First-principles data

Q: What does SevenNet-0 (machine-learned potential) give for TlCuO (space group Cmcm) (remark: doubtful: it relaxed to a cell whose proportions differ from the given one's by over 8%)?
A: The cell volume V is 237.8 Å³ and the number of formula units Z is 4.

Task: estimate the DFT (PBE) result for orthorhombic Nb3TaW4 (space group Cmmm).
Answer: cell volume V 273.3 Å³ and number of formula units Z 2

Task: estimate the PET-MAD-S 1.6 (machine-learned potential) result for rhombohedral AlGaSb2 (space group R3m).
Answer: cell volume V (hexagonal axes) 701.2 Å³, number of formula units Z 6 and volume per atom 29.22 Å³

Q: What does PET-MAD-S 1.6 (machine-learned potential) give for orthorhombic MgS3TeZn3 (space group Amm2)?
A: The cell volume V is 360.3 Å³, the number of formula units Z is 2 and the volume per atom is 22.52 Å³.

Q: What does HSE06 hybrid DFT give for BaAuPb3 (space group I4mm)?
A: The cell volume V is 318.6 Å³ and the number of atoms in the cell is 10.

Q: What does r2SCAN meta-GGA give for tetragonal HoNbO6Sr2 (space group I4/m)?
A: The cell volume V (20 atoms) is 280.8 Å³.

Task: estimate the r2SCAN meta-GGA result for rhombohedral Au2Cu3InSn6 (space group R-3).
Answer: cell volume V (hexagonal axes) 777.0 Å³ and number of atoms in the cell 36

Q: What does CHGNet 0.3.0 (machine-learned potential) give for TiN (space group R3m)?
A: The cell volume V (hexagonal axes) is 116.9 Å³, the number of formula units Z is 6 and the volume per atom is 9.745 Å³.

Q: What does SevenNet-0 (machine-learned potential) give for trigonal LaO3Sc (space group P3m1)?
A: The cell volume V (5 atoms) is 71.28 Å³.

Q: What does r2SCAN meta-GGA give for NiMn2S3 (space group P63/mcm)?
A: The cell volume V (12 atoms) is 194.8 Å³.

Q: What does PET-OMAD-S (machine-learned potential) give for tetragonal C3MoSi2 (space group I-4m2)?
A: The cell volume V is 133.5 Å³, the number of formula units Z is 2 and the volume per atom is 11.13 Å³.

Task: estimate the r2SCAN meta-GGA result for tetragonal Ag2NiZn5 (space group I4/mmm).
Answer: cell volume V 225.3 Å³ and number of formula units Z 2

Task: estimate the r2SCAN meta-GGA result for trigonal AlBa2NbO6 (space group P-3m1).
Answer: cell volume V 393.9 Å³, number of atoms in the cell 30 and volume per atom 13.13 Å³

Task: estimate the PET-OMat-S+D3(BJ) (machine-learned potential) result for BaCu2PI (space group I4mm).
Answer: cell volume V 234.4 Å³ and number of formula units Z 2

Task: estimate the r²SCAN+rVV10 result for stannite-type Cu2GeHgTe4.
Answer: cell volume V (16 atoms) 452.0 Å³

Q: What does DFT (PBEsol) give for hexagonal CaOSZn (space group P63mc)?
A: The cell volume V is 135.8 Å³ and the number of atoms in the cell is 8.